Computed values

orthorhombic ordered VMo0.25W0.75 (space group Fmmm); r2SCAN+SOC; conventional cell volume: 465.6 Å³; number of atoms in the cell: 32; volume per atom: 14.55 Å³
monoclinic Li2HgSiS3Se (space group Cm); PBEsol+D3; conventional cell volume (16 atoms): 327.6 Å³; volume per atom: 20.47 Å³
orthorhombic SnBe3S3Se (space group Pmm2); PET-OMat-S (machine-learned potential); conventional cell volume: 149.7 Å³; number of formula units Z: 1; volume per atom: 18.71 Å³
tetragonal BaSrIn2Al2 intermetallic (space group P4mm); hybrid DFT (HSE06); conventional cell volume: 181.3 Å³; number of formula units Z: 1
tetragonal Ti4Ga3Hg intermetallic (space group I4/mmm); hybrid DFT (HSE06); conventional cell volume: 259.3 Å³; number of atoms in the cell: 16; volume per atom: 16.21 Å³
LiNi3Fe2O8 (space group R-3m); DFT (r2SCAN); conventional cell volume (hexagonal axes, 42 atoms): 401.5 Å³
monoclinic NaAg2CuTe2 (sodium silver copper telluride) (space group C2/m); DFT (r2SCAN); conventional cell volume: 598.8 Å³; number of atoms in the cell: 24
monoclinic C20H14BN (space group P21); r2SCAN+rVV10; conventional cell volume (Z = 2): 666.0 Å³